{"compound": "Rb₂AgNbO₄", "space_group": "I4̄2m, #121", "method": "SevenNet-l3i5+D3(BJ) (machine-learned potential)", "cell volume V [Å³]": 330.6, "number of atoms in the cell": 16}
{"compound": "NdRuSi₃", "space_group": "I4mm, #107", "method": "DFT-PBE", "volume of the conventional unit cell (10 atoms) [Å³]": 178.2}
{"compound": "BaMgAl₃", "space_group": "F222, #22", "method": "PET-OMat-S (machine-learned potential)", "unit-cell volume (Z = 4) [Å³]": 505.4}
{"compound": "diamond cubic Si", "space_group": "Fd3̄m, #227", "method": "DFT-PBE", "conventional cell volume (8 atoms) [Å³]": 163.5}
{"compound": "Rh₂RuIrSe₈", "space_group": "P2/m, #10", "method": "DFT (r2SCAN)", "conventional cell volume (12 atoms) [Å³]": 229.7}
{"compound": "CdTl₄As₄Se", "space_group": "R3m, #160", "method": "DFT-PBE", "cell volume V (hexagonal axes, Z = 3) [Å³]": 953.2}
{"compound": "ZrV₂", "space_group": "P6/mmm, #191", "method": "DFT (r2SCAN)", "cell volume V [Å³]": 50.44, "number of formula units Z": 1, "volume per atom [Å³]": 16.81}
{"compound": "PbSnCl₆", "space_group": "Pmma, #51", "method": "DFT (LDA)", "cell volume (Z = 2) [Å³]": 417.1}